When Ca6Ge2O (space group Fm-3m, no. 225) is calculated with HSE06, the calculated band gap is 0.78 eV.

When ScNiLiF6 (space group P42nm, no. 102) is calculated with HSE06, the calculated band gap is 6.41 eV.